Simulation summary

compound; symmetry; method; optical dielectric constant calculated with r2SCAN; measured
SrPb(CO3)2; Pm; r2SCAN meta-GGA; 3.18; -
HgAl2Te4; No. 121; r2SCAN meta-GGA; 8.44; -
Na2SrSe2; No. 164; r2SCAN meta-GGA; 4.02; -
RbZnP3O9; No. 146; r2SCAN meta-GGA; 2.31; -
CoSbS; No. 198; r2SCAN meta-GGA; 20.73; -
KIO3; No. 8; r2SCAN meta-GGA; 3.27; -
calciborite (CaB2O4); Pccn; r2SCAN meta-GGA; 2.76; -
cubic CsSnCl3; No. 221; r2SCAN meta-GGA; 5.19; -
demicheleite-(Br) (BiSBr); -; r2SCAN meta-GGA; 7.51; -
Ba2ZnO3; No. 63; r2SCAN meta-GGA; 3.98; -
BaCd2P2; P-3m1; r2SCAN meta-GGA; 10.15; -
wurtzite-derived MgGeN2; -; r2SCAN meta-GGA; 4.64; -
alphaII-VO(PO4); -; r2SCAN meta-GGA; 4.21; -
tetragonal LiYO2; -; r2SCAN meta-GGA; 3.53; -
AsPO4; No. 4; r2SCAN meta-GGA; 3.18; -
CsH2PO4; No. 4; r2SCAN meta-GGA; 2.37; -
SrB4O7; No. 31; r2SCAN meta-GGA; 3.03; -
halite (NaCl); -; r2SCAN meta-GGA; 2.42; electronic permittivity = 2.25 (NaCl structure, square of refractive index)
Cu2MgS2; No. 164; r2SCAN meta-GGA; 7.48; -
RbLuSe2; No. 166; r2SCAN meta-GGA; 5.05; -
BiCuW2O8; No. 2; r2SCAN meta-GGA; 5.72; -
ThSn2O4; No. 139; r2SCAN meta-GGA; 6.30; -
ThPtSn; F-43m; r2SCAN meta-GGA; 21.94; -
Ba2SrIn2O6; No. 139; r2SCAN meta-GGA; 4.15; -
CaSnN2; No. 166; r2SCAN meta-GGA; 6.64; -
CsAuO; I4/mmm; r2SCAN meta-GGA; 3.88; -
K2PdC2; No. 164; r2SCAN meta-GGA; 4.94; -
Ba4LaSbTe4; No. 139; r2SCAN meta-GGA; 7.25; -
KLi2LaF6; No. 123; r2SCAN meta-GGA; 2.40; -
Li2BaSiS4; No. 121; r2SCAN meta-GGA; 4.27; -
RbBiF6; Fm-3m; r2SCAN meta-GGA; 1.69; -
Sr2SnSe3S; No. 40; r2SCAN meta-GGA; 5.42; -